Computed values

PET-MAD-S 1.6 (machine-learned potential) gives HfZr2Ru3 (P-3m1) a bulk modulus of 130 GPa.

DFT (r2SCAN) gives Rb2Cu3ZnF12 (R-3m) an electrons per atom (filled shells, F 2p) of 5.7 and a band centre from the Fermi level (filled shells, F 2p) of -3.95 eV.

DFT (r2SCAN) gives NaCeVO5 (C2/c) an electron density of states mass of 38 m_e, an effective density of conduction states at 300 K of 5.8e+21 per cm³, a distance to the next conduction band of 0.00 eV, a hole mass of 2.1 m_e, a hole density of states mass of 9.8 m_e and an effective density of valence states at 300 K of 7.7e+20 per cm³.

DFT-PBEsol gives Mg2Sc2Pt3 (R-3m) a bulk modulus of 109 GPa.

r2SCAN+U predicts that a random mixed crystal of GdxY1−xVO3 (x = 0.125) (Pnma) has a volume of 11.3 Å³/atom.

r2SCAN with HSE06 band edges gives a Nb/O-terminated diamond(001) Schottky junction (remark: this method failed its lab check) an electron barrier of 3.47 eV and a hole barrier of 1.82 eV.

DFT (r2SCAN) predicts that Zr2CuAs4 (P-4m2) has a permittivity at 633 nm (ε1) of -0.22 and a permittivity at 633 nm (ε2) of 21.

DFT (r2SCAN) predicts that GeAs2O7 (P-1) has a nearest neighbours (As–O) of 1.67 Å and a nearest neighbours (Ge–O) of 1.86 Å.

r2SCAN+rVV10 with HSE06 band edges gives F on S's site in BaAu2SnS4 (C2221) (site 8c at 0.22 0.32 0.01) (remark: further charges may be stable) a transition level above valence band (+1/-1) of 0.52 eV and a transition level below conduction band (+1/-1) of 0.96 eV.

r2SCAN+rVV10 with HSE06 band edges gives an InSe/GaS van der Waals heterostructure an electron barrier from the lower sheet into the upper of -0.528 eV.

HISS predicts that ordered Hg0.4Zn0.6Se0.2Te0.8(11-20) (R3m) (4.4 Å thick film) has a surface electron affinity of 3.25 eV.

r2SCAN+rVV10 gives a film of P4/nmm LaOBr(001) on Fd-3m Si(100) a work of separation of 0.52 J/m², a shortest distance across of 2.57 Å and an interface dipole of -0.50 eV.

hybrid DFT (HSE06) predicts that a random alloy of Ba0.095Pb0.905TiO3 (P4mm) has a calculated band gap with spin-orbit coupling of 3.11 eV, a least direct gap at the points calculated of 4.09 eV and a calculated gap bowing of 0.90 eV.

DFT (r2SCAN) predicts that NiPdO2 (R-3m) (remark: the magnetic order is undecided) has a largest atomic moment of 1.03 μB, a magnetisation of 0.28 T, a size of the spin polarisation at Fermi level of 74 % and a lead of parallel spins over the best other order of 2 meV per magnetic atom.

r2SCAN+rVV10 gives Pb(IO3)2 (Pbcn) a hole mass (along c) of 1.4 m_e, a hole mass (along b) of 3.1 m_e and a hole mass (along a) of 5.7 m_e.

hybrid DFT (HSE06) gives Cs3K2AgBi2 (R-3m) a calculated band gap of 1.11 eV.